Simulation summary

tetragonal AgGa$_{3}$As$_{2}$Te$_{2}$ (P$\bar{4}$m2) by DFT (r2SCAN) (remark: doubtful: the gap is so narrow that the bands may be inverted) => electron effective mass 0.04 m_e
monoclinic Sc$_{2}$Fe$_{2}$GeSiC (Cm) by DFT (r2SCAN) => mean Bader charge (Sc) 1.63 e, mean Bader charge (Fe) 0.16 e, mean Bader charge (Ge) -1.09 e, mean Bader charge (Si) -0.81 e, mean Bader charge (C) -1.66 e
tetragonal LaCoRh$_{2}$B (lanthanum cobalt rhodium boride) (P4/mmm) by DFT (r2SCAN) => nearest neighbours (Co–B) 2.04 Å, nearest neighbours (Rh–B) 2.14 Å, nearest neighbours (La–Rh) 2.95 Å
rhombohedral CdAlSbSe (R3m), at 600 K by r2SCAN+rVV10 => lattice thermal conductivity (a) 3.9 W/(m K), lattice thermal conductivity (b) 3.9 W/(m K), lattice thermal conductivity (c) 3.2 W/(m K)
monoclinic Rb$_{2}$CuV$_{2}$O$_{4}$(PO$_{4}$)$_{2}$ (P2$_{1}$/c) by hybrid DFT (HSE06) => sizes of the largest moments within atomic spheres (Cu) 0.77 μB
orthorhombic Al$_{5}$Sb$_{3}$Se$_{3}$ (Pmm2) by r2SCAN and r2SCAN+rVV10 => largest Pockels coefficient 1.92 pm/V, largest n3r 39.7 pm/V, largest n3r over the permittivity along the field 3.99 pm/V
Sr2Mg (I4/mmm) by DFT (r2SCAN) => interband ε2 (3 eV) 4.5, interband ε2 (5 eV) 1.3
Hg2P3Cl (C2/c) by DFT (r2SCAN) (remark: without LO-TO splitting) => highest zone-center phonon 462 cm-1
Rb2NpNb3O12 (R-3m) by DFT (r2SCAN) => distance to the next valence band 0.02 eV
Ca8GaSn2 (C2/m) by DFT (r2SCAN) => electrons per atom (filled shells, Sn 5p) 4.4, band centre from the Fermi level (filled shells, Sn 5p) -2.06 eV
AcMg3P3 (R-3) by r2SCAN+rVV10 => formation energy -1.04 eV/atom
TaCuAg2Te4 (P-42m) by r2SCAN+rVV10 => mean on site force constant (Ag) 73 N/m, mean on site force constant (Cu) 89 N/m, mean on site force constant (Ta) 255 N/m, mean on site force constant (Te) 133 N/m